Simulation summary

formula	symmetry	theory	formation energy per atom [eV per atom]
Cs2MoBr5Cl	No. 42	r2SCAN+U+rVV10	-1.45
InSn2TaO6	Fm-3m	DFT-PBEsol	-1.79
NbSi2P4	No. 160	r2SCAN+D4	-0.39
Y4CS2	No. 65	DFT-PBEsol	-1.42